Calculated properties

LiGdTe2 (space group R-3m) was studied in r2SCAN+SOC, where its local orbital moment on Gd for spin quantisation along the a axis equals 0.020 μB.
Within r2SCAN+U+rVV10, NiFeCl6 (space group C2/m) is found to have an effective mass of holes at an angle of 9° to [101] of 0.63 m_e, a hole eff. mass (b direction) of 1.5 m_e and an effective mass of holes at an angle of 10° to [10−1] of 15 m_e.